First-principles data

CsErZnTe<sub>3</sub> [Cmcm, no. 63]
functional: r2SCAN and r2SCAN+rVV10
static relative permittivity: 11.3